Q: What does DFT-PBEsol give for PtNi2Ga intermetallic (space group I-4m2)?
A: The lowest zone-centre optic mode frequency (negative when imaginary) is 132.7 cm-1.

Q: What does SevenNet-l3i5 (machine-learned potential) give for Ti6AgSe8 (titanium silver selenide) (space group R-3)?
A: The lowest zone-centre optic mode frequency (negative when imaginary) is -40.58 cm-1.

Task: estimate the vdW-DF3-opt1 result for BSH (space group P21/m) (at the lattice parameters of BSF).
Answer: lowest zone-centre optic mode frequency (negative when imaginary) 76.89 cm-1

Task: estimate the MACE-MPA-0 (machine-learned potential) result for Sc2FeAl4Ge2 (scandium iron aluminum germanide) (space group I4/mmm).
Answer: lowest zone-centre optic mode frequency (negative when imaginary) 91.54 cm-1

Q: What does DFT-r2SCAN give for Au3Cu2In intermetallic (space group P-6m2)?
A: The lowest zone-centre optic mode frequency (negative when imaginary) is 32.70 cm-1.

Q: What does DFT-PBEsol give for Cs3RbN6Br2 (space group P4) (on the lattice of Cs3RbN6I2)?
A: The lowest zone-centre optic mode frequency (negative when imaginary) is 29.14 cm-1, the average ε∞ is 2.742, the orientationally averaged refractive index in the long-wavelength limit is 1.656 and the birefringence Δn (ne − no) is -0.104.

Q: What does DFT-PBEsol give for CsRb3I8 (space group Cm)?
A: The lowest zone-centre optic mode frequency (negative when imaginary) is 14.88 cm-1.

Q: What does DFT-PBEsol give for half-Heusler TiFeTe?
A: The lowest zone-centre optic mode frequency (negative when imaginary) is 236.8 cm-1, the average ε∞ is 20.72, the κl,avg (300 K) is 25.38 W/m·K, the average κL at 300 K (isotopically pure) is 26.86 W/m·K, the orientationally averaged refractive index in the long-wavelength limit is 4.552 and the birefringence Δn (ne − no) is 0.000.

Task: estimate the r²SCAN+D3(BJ) result for KSnFI2 (space group P21/m) (-1.5% (001) biaxial strain).
Answer: lowest zone-centre optic mode frequency (negative when imaginary) 36.91 cm-1

Q: What does DFT-r2SCAN give for Cu2TlGaS4 (space group I-4)?
A: The lowest zone-centre optic mode frequency (negative when imaginary) is 66.49 cm-1.

Q: What does DFT-r2SCAN give for BaSr2CaSe4 (space group P2/m) (-1% uniaxial strain along [100])?
A: The lowest zone-centre optic mode frequency (negative when imaginary) is 64.75 cm-1.

Q: What does DFT-PBEsol give for Sn11C (tin carbide) (space group P3m1)?
A: The lowest zone-centre optic mode frequency (negative when imaginary) is 21.73 cm-1.

Q: What does DFT-PBEsol give for GaPbIO6 (space group P312) (under biaxial strain of +1% in the (0001) plane, other dimensions fixed)?
A: The lowest zone-centre optic mode frequency (negative when imaginary) is 75.08 cm-1, the average ε∞ is 4.712 and the orientationally averaged refractive index in the long-wavelength limit is 2.171.

Task: estimate the DFT (LDA) result for HgF (mercury fluoride) (space group I4/mmm).
Answer: lowest zone-centre optic mode frequency (negative when imaginary) 26.98 cm-1

Task: estimate the DFT-r2SCAN result for Cs2CdO2 (space group I4/mmm).
Answer: lowest zone-centre optic mode frequency (negative when imaginary) 49.11 cm-1, κl,avg (300 K) 1.251 W/m·K, lattice contribution to the thermal conductivity normal to the c axis at 300 K 1.028 W/m·K, κL,c(300 K) 1.698 W/m·K and average κL at 300 K (isotopically pure) 1.253 W/m·K

Task: estimate the PET-MAD-S 1.6 (machine-learned potential) result for YAsO3 (space group R3m).
Answer: lowest zone-centre optic mode frequency (negative when imaginary) 134.6 cm-1, κl,avg (300 K) 6.303 W/m·K, lattice contribution to the thermal conductivity normal to the c axis at 300 K 6.644 W/m·K, κL,c(300 K) 5.621 W/m·K and average κL at 300 K (isotopically pure) 6.305 W/m·K

Task: estimate the DFT-r2SCAN result for CsK2InCl6 (cesium potassium indium chloride) (space group R3).
Answer: lowest zone-centre optic mode frequency (negative when imaginary) 38.79 cm-1

Q: What does MACE-MPA-0+D3(BJ) (machine-learned potential) give for YInSe3 (yttrium indium selenide) (space group R3m)?
A: The lowest zone-centre optic mode frequency (negative when imaginary) is 31.38 cm-1.

Q: What does DFT-r2SCAN give for ZrAlSe (zirconium aluminum selenide) (space group P4/nmm)?
A: The lowest zone-centre optic mode frequency (negative when imaginary) is 98.86 cm-1.

Q: What does DFT-PBEsol give for Mg5S3SeTe (space group Imm2)?
A: The lowest zone-centre optic mode frequency (negative when imaginary) is 44.49 cm-1, the average ε∞ is 4.655 and the orientationally averaged refractive index in the long-wavelength limit is 2.158.

Q: What does MACE-MPA-0 (machine-learned potential) give for PbGe2 (lead germanide) (space group Imm2) (at the lattice parameters of SnGe2)?
A: The lowest zone-centre optic mode frequency (negative when imaginary) is 41.92 cm-1.

Task: estimate the DFT-r2SCAN result for Bi4Se3O4 (space group Amm2) (-3.6% (010) biaxial strain).
Answer: lowest zone-centre optic mode frequency (negative when imaginary) 31.48 cm-1

Q: What does DFT-PBEsol give for BaSrTe2 (space group P4/mmm) (at 2 GPa)?
A: The lowest zone-centre optic mode frequency (negative when imaginary) is 41.06 cm-1, the average ε∞ is 6.545, the κl,avg (300 K) is 8.167 W/m·K, the lattice contribution to the thermal conductivity normal to the c axis at 300 K is 8.553 W/m·K, the κL,c(300 K) is 7.394 W/m·K and the average κL at 300 K (isotopically pure) is 8.339 W/m·K.

Q: What does DFT-PBEsol give for Cu3TaSe4 (copper tantalum selenide) (space group P-43m)?
A: The lowest zone-centre optic mode frequency (negative when imaginary) is 41.03 cm-1.